hybrid DFT (HSE06) gives TiTe4 (P4/mcc) a theoretical SOC-corrected band gap of 0.00 eV. DFT (r2SCAN) predicts that FePt$_{12}$Sn$_{3}$ (P4/mmm, No. 123) has a theoretical SOC-corrected band gap of 0.00 eV.